First-principles data

r²SCAN predicts that YCmO4 (R-3m, no. 166) has a size of the spin moment μS per curium atom with spin-orbit interaction included of 5.15 μ_B, a magnitude of ms(O) with SOC of 0.21 μ_B and a net spin moment with SOC of 4.85 μB per formula unit. r²SCAN predicts that NbVSnC (P-3m1, no. 164) has a magnitude of ms(V) with SOC of 0.36 μ_B. r2SCAN+rVV10 gives Tl2GdP2S7 (C2/m) a magnitude of ms(Gd) with SOC of 6.96 μ_B and a net spin moment with SOC of 6.97 μB per formula unit. r²SCAN predicts that Ce2PoO2 (I4/mmm, no. 139) has a magnitude of ms(Ce) with SOC of 0.91 μ_B and a net spin moment with SOC of 1.98 μB per formula unit. r²SCAN gives TiTa14W (Cmmm) a magnitude of ms(Ti) with SOC of 0.45 μ_B and a net spin moment with SOC of 1.23 μB per formula unit. r²SCAN gives TlMnRuO6 (P312) a magnitude of ms(Mn) with SOC of 2.45 μ_B and a magnitude of ms(Ru) with SOC of 1.45 μ_B. r2SCAN+rVV10 gives RbUSe2 (P6_3/mmc, no. 194) a magnitude of ms(U) with SOC of 2.52 μ_B and a net spin moment with SOC of 2.89 μB per formula unit. r²SCAN gives Hf2Mn (Cmcm, no. 63) a magnitude of ms(Mn) with SOC of 3.74 μ_B and a net spin moment with SOC of 3.29 μB per formula unit. r²SCAN gives Ti2FeAu (P4/mmm) a magnitude of ms(Ti) with SOC of 0.62 μ_B and a magnitude of ms(Fe) with SOC of 2.10 μ_B. r2SCAN+rVV10 predicts that plutonium arsenide (Fm-3m, no. 225) has a magnitude of ms(Pu) with SOC of 4.59 μ_B. r²SCAN predicts that Ac2MgMnS6 (P2_1/c, no. 14) has a magnitude of ms(Mn) with SOC of 3.08 μ_B and a net spin moment with SOC of 3.00 μB per formula unit. r²SCAN gives Rb2BaOs2O7 (I4/mmm, no. 139) a magnitude of ms(Os) with SOC of 0.95 μ_B. r2SCAN+U gives CsPbNpCl6 (Imma, no. 74) a magnitude of ms(Np) with SOC of 3.56 μ_B. r2SCAN+rVV10 predicts that KYbAsS4 (P2_1/m, no. 11) has a magnitude of ms(Yb) with SOC of 0.15 μ_B. r²SCAN predicts that SrRuSbO6 (P312) has a magnitude of ms(Ru) with SOC of 1.57 μ_B. r2SCAN+rVV10 predicts that InCmBr6 (C2) has a size of the spin moment μS per curium atom with spin-orbit interaction included of 6.58 μ_B and a net spin moment with SOC of 6.84 μB per formula unit. r²SCAN gives Rb2HgF8 (C2/m, no. 12) a magnitude of ms(Hg) with SOC of 0.57 μ_B. r2SCAN+rVV10 predicts that Cs2LiPuCl6 (Fm-3m, no. 225) has a magnitude of ms(Pu) with SOC of 4.50 μ_B and a net spin moment with SOC of 4.85 μB per formula unit. r2SCAN+rVV10 predicts that Cs2Au2UTe4 (C2/m, no. 12) has a magnitude of ms(U) with SOC of 2.12 μ_B. r2SCAN+rVV10 gives Tl3Ba2UTe6 (C2/m) a magnitude of ms(U) with SOC of 1.56 μ_B. r²SCAN predicts that Hf4MnNiP2 (Pm, no. 6) has a magnitude of ms(Mn) with SOC of 2.57 μ_B. r²SCAN predicts that Ta3MoMn8 (P3m1, no. 156) has a magnitude of ms(Mo) with SOC of 0.20 μ_B. r²SCAN predicts that Y10PtAl3 (P6_3/mmc, no. 194) has a magnitude of ms(Y) with SOC of 0.09 μ_B and a net spin moment with SOC of 2.23 μB per formula unit. r²SCAN predicts that Na3Mn2USe6 (C2/m) has a magnitude of ms(Mn) with SOC of 4.43 μ_B, a magnitude of ms(U) with SOC of 1.40 μ_B and a net spin moment with SOC of 10.94 μB per formula unit. r2SCAN+rVV10 predicts that CaAgUSe4 (Imma) has a magnitude of ms(U) with SOC of 1.24 μ_B. r²SCAN gives CsPu(PO4)2 (P-3, no. 147) a magnitude of ms(Pu) with SOC of 2.61 μ_B and a net spin moment with SOC of 2.84 μB per formula unit. r²SCAN gives Fe3IrPt6 (P2_1/m, no. 11) a magnitude of ms(Ir) with SOC of 0.63 μ_B, a magnitude of ms(Pt) with SOC of 0.40 μ_B and a net spin moment with SOC of 12.67 μB per formula unit. r2SCAN+U gives K2Co3AcF12 (R-3, no. 148) a magnitude of ms(Co) with SOC of 2.82 μ_B and a net spin moment with SOC of 9.99 μB per formula unit. r2SCAN+U predicts that YAc2MoO6 (P21/c) has a magnitude of ms(Mo) with SOC of 1.75 μ_B. r²SCAN gives MgMnPt2 (Cmmm, no. 65) a magnitude of ms(Mn) with SOC of 4.05 μ_B. r²SCAN gives TiFeNiSn (F-43m, no. 216) a magnitude of ms(Fe) with SOC of 2.06 μ_B. r²SCAN gives Sc5ZrSn3 (P63/mcm) a magnitude of ms(Zr) with SOC of 0.26 μ_B and a net spin moment with SOC of 4.14 μB per formula unit.